Simulation summary

CaZnO2 (space group R-3m) / LAK / cell volume (hexagonal axes, 12 atoms): 143.6 Å³ / volume per atom: 11.97 Å³
Y5Se7 (space group C2/m) / PBEsol / cell volume: 601.4 Å³ / number of formula units Z: 2
WMoSe4 (space group P-6m2) / GFN1-xTB (tight binding) / cell volume: 116.1 Å³ / number of formula units Z: 1
chalcopyrite CuBSe2 (space group I-42d) / SCAN / cell volume: 267.7 Å³ / number of formula units Z: 4
ScB3 (space group Pmma) / r2SCAN / cell volume: 299.2 Å³ / number of atoms in the cell: 32
TiV2 (space group I4/mmm) / PBEsol / cell volume (Z = 2): 85.03 Å³
Sc4N (space group C2/m) / r2SCAN / cell volume (120 atoms): 2320 Å³ / volume per atom: 19.33 Å³
V2SiC (space group P63/mmc) / r2SCAN / cell volume (8 atoms): 89.36 Å³ / volume per atom: 11.17 Å³
Li2Ni9Si3O16 (space group Cm) / r2SCAN / cell volume: 541.8 Å³ / number of atoms in the cell: 60
Na6Ba2SrTe6 (space group Pnma) / r²SCAN+rVV10 / cell volume: 2069 Å³ / number of atoms in the cell: 60
Mn3CoP3 (space group Cmc21) / r²SCAN+rVV10 / cell volume: 1803 Å³ / number of formula units Z: 20
Gd2VO2Se2 (space group C2/m) / r2SCAN / cell volume: 255.8 Å³ / number of formula units Z: 2
Rb2K2Zn2SiGe (space group Amm2) / vdW-DF2 / cell volume (16 atoms): 565.8 Å³ / volume per atom: 35.36 Å³
ordered MgSi0.5Ge0.5O3 (space group R3) / LDA / cell volume (hexagonal axes): 271.5 Å³ / number of atoms in the cell: 30 / volume per atom: 9.051 Å³
SrBi2O6 (space group P-31m) / HSEsol / cell volume: 139.5 Å³ / number of formula units Z: 1
Ta38Os14C33 (space group P-3) / PBEsol / cell volume: 1012 Å³ / number of atoms in the cell: 85
Ga4AsP3 (space group P-43m) / LDA / cell volume: 164.4 Å³ / number of atoms in the cell: 8
MgMn6Sn3Ge3 (space group P-6m2) / PBEsol / cell volume: 200.4 Å³ / number of atoms in the cell: 13
BaTi2Sb2S (space group P4/mmm) / PET-OMat-S (machine-learned potential) / cell volume (6 atoms): 148.6 Å³
KNa2CuO2 (space group I4mm) / r²SCAN+rVV10 / cell volume: 197.9 Å³ / number of formula units Z: 2
Sn3Ge8Pb (space group P3m1) / GFN1-xTB (tight binding) / cell volume: 330.3 Å³ / number of formula units Z: 1
galena (PbS) (space group Fm-3m) / PBEsol / cell volume: 206.2 Å³ / number of atoms in the cell: 8
ordered Hg0.4Zn0.6Se0.4S0.2Te0.4 (space group Cm) / PBEsol / cell volume: 524.1 Å³ / number of atoms in the cell: 20 / volume per atom: 26.20 Å³
AgAu5In (space group Cm) / r2SCAN / cell volume (14 atoms): 251.7 Å³
CrCo (space group Pnma) / SOGGA11 / cell volume: 91.40 Å³ / number of atoms in the cell: 8
Cs3NbCl8 (space group P6_3mc) / r²SCAN+rVV10 / cell volume: 776.6 Å³ / number of atoms in the cell: 24 / volume per atom: 32.36 Å³
KLaNb2O6 (space group P4/mmm) / SevenNet-0 (machine-learned potential) / cell volume: 136.6 Å³ / number of atoms in the cell: 10
MgGa2HfO6 (space group R3) / HSE06 / cell volume (hexagonal axes): 314.0 Å³ / number of atoms in the cell: 30 / volume per atom: 10.47 Å³
Hf3NbAl2 (space group C2/m) / r2SCAN / cell volume: 228.7 Å³ / number of atoms in the cell: 12 / volume per atom: 19.06 Å³
CsBiMgSe3 (space group P2_1/m) / r²SCAN+rVV10 / cell volume: 405.0 Å³ / number of atoms in the cell: 12 / volume per atom: 33.75 Å³
Li2CdSnTe2Se2 (space group Fmm2) / r2SCAN / cell volume: 940.6 Å³ / number of atoms in the cell: 32
lanthanum monofluoride (space group I4_1/amd) / r²SCAN+rVV10 / cell volume (Z = 16): 751.4 Å³